## Tl4Sc3PaTe8 in R-3m
r2SCAN+rVV10 results
electrons per atom (filled shells, Pa 5f): 1.9
band centre from the Fermi level (filled shells, Pa 5f): -0.91 eV
electrons per atom (filled shells, Te 5s): 1.7
band centre from the Fermi level (filled shells, Te 5s): -11.84 eV
electrons per atom (filled shells, Te 5p): 4.5
band centre from the Fermi level (filled shells, Te 5p): -3.35 eV

## rippite (NbKSi2O7)
r2SCAN meta-GGA results
electrons per atom (filled shells, O 2p): 5.1
band centre from the valence band top (filled shells, O 2p): -2.50 eV